Pd₂SrGe₂ (No. 139) | PET-OMat-S (machine-learned potential) | conventional cell volume (Z = 2) 205.4 Å³
HfBiFeCaO₆ (No. 146) | MS-B86bl (remark: not the ground state) | conventional cell volume (hexagonal axes) 409.3 Å³ | number of atoms in the cell 30